Computed values

## a-O₀.₆Al₀.₄, Bi-on-Al substitution, mean over sites, Fermi level at the valence band's top, against rhombohedral Bi and fcc Al
r²SCAN results
remark: the same calculation in HSE06 failed its lab check; a learned potential made the glass
formation energy (charge +2): 5.58 eV
formation energy (charge +1): 5.53 eV
formation energy (charge 0): 5.74 eV
formation energy (charge -1): 9.75 eV

## Hf₅Rh₂In₄ (Pbam, no. 55)
r²SCAN results
mean Bader charge (Hf): 1.26 e
mean Bader charge (Rh): -1.83 e
mean Bader charge (In): -0.66 e

## β-silicon nitride, defect pair of a substitutional C impurity at the Si site and a substitutional O impurity at the N site (C_Si–O_N)
HSE results
remark: shallow levels aren't counted
highest stable charge: 1 e

## Y₄Ti₃GeO₁₄ (R3̄m, no. 166), substitutional Nb impurity at the Ti site (Nb_Ti)
r2SCAN with HSE06 band edges results
zero phonon line (hole capture at charge 0): 3.72 eV
relaxation energy (hole capture at charge 0): 0.87 eV
mean phonon energy (hole capture at charge 0): 75 meV
lower bound on the Huang Rhys factor (hole capture at charge 0): 11.6
classical barrier to nonradiative capture (hole capture at charge 0): 2.34 eV
emission peak if radiative (hole capture at charge 0): 2.85 eV

## Ti₃Co₂Pt (P4/mmm, no. 123)
r²SCAN results
wavelength (dip in reflectance): 720 nm
reflectance (dip in reflectance): 43 %

## Cd₂Zn₂Se₃Te (Cm, no. 8)
PET-OMAD-S (machine-learned potential) results
lowest optical phonon at the zone centre (negative if imaginary): 37.96 cm⁻¹

## RbCrF6 (R-3)
r2SCAN+U results
remark: the magnetic order is undecided
magnetic moment: 0.12 μB per atom

## DyHfN₂I (P3m1, no. 156)
DD-RSH-CAM results
remark: 4f levels left out
calculated excess of the least direct gap over the band gap by DD-RSH-CAM: 1.14 eV

## CuAu-I ordered InGaAs₂ (P4̄m2, no. 115), defect pair of a substitutional Be impurity at the Ga site and an In monovacancy (Be_Ga–V_In), chemically ordered alloy
HSE results
remark: Be_Ga–v_In(-3) can rearrange into a lower defect; Be_Ga–v_In can rearrange into a lower defect; at or just beyond a band edge in HSE06
transition level above valence band (-2/-3): 0.63 eV
transition level below conduction band (-2/-3): 0.00 eV

## K₂CdO₂ (Pbcn, no. 60), substitutional In impurity at the Cd site (In_Cd), growth conditions giving the lowest defect formation energy
r2SCAN with HSE06 band edges results
remark: further charges may be stable
formation energy with Fermi level at valence band top (charge +1): -1.72 eV

## cooperite (platinum(II) sulfide), shear strain of +2.25% between the [110] and [001] directions
r²SCAN results
remark: without LO-TO splitting
highest zone-center phonon: 472 cm⁻¹

## X1-holmium monosilicate
r²SCAN results
density: 7.41 g/cm³
energy above competing phases: 11 meV/atom